First-principles data

| Crystal | Space group | System | Theory | Remark | Result |
|---|---|---|---|---|---|
| TiRu₃O₈ | #71 | dilute Co dopant | r2SCAN meta-GGA | it replaces Ti | enthalpy of solution at saturation 0.22 eV; solute-induced volume change -5.1 Å³ per solute atom; magnetic moment of the solute atom 0.1 Bohr magnetons |
| hexagonal Ta₂N | #162 | dilute In dopant | r2SCAN meta-GGA | it replaces Ta | enthalpy of solution at saturation 2.85 eV; solute-induced volume change 4.2 Å³ per solute atom |
| Hf₂PdSb₃ | #115 | dilute Al dopant | r2SCAN meta-GGA | it replaces Pd | enthalpy of solution at saturation -0.24 eV; solute-induced volume change 0.8 Å³ per solute atom |
| ZrSi2 | Cmcm | dilute S solute | r2SCAN meta-GGA | it replaces Si | enthalpy of solution at saturation 2.30 eV; solute-induced volume change 3.1 Å³ per solute atom |
| ThPtGa | #189 | dilute Sn dopant | r2SCAN meta-GGA | it replaces Ga | enthalpy of solution at saturation 0.38 eV; solute-induced volume change 7.2 Å³ per solute atom |
| D0a Cu₃Al | - | dilute Ag dopant | r2SCAN meta-GGA | it replaces Cu | enthalpy of solution at saturation 0.58 eV; solute-induced volume change 6.4 Å³ per solute atom |
| Mn₂CoAl | #216 | dilute Si dopant | r2SCAN meta-GGA | it replaces Al | enthalpy of solution at saturation 0.27 eV; solute-induced volume change -5.0 Å³ per solute atom |